We ran DFT-r2SCAN on AlY2Te (Cmcm, No. 63) and found that its cell volume V is 437.0 Å³ and its number of atoms in the cell is 16.
We ran DFT-PBEsol on ordered In0.6Al0.4P0.6As0.4 (Imm2, No. 44) and found that its conventional cell volume is 485.1 Å³ and its number of atoms in the cell is 20.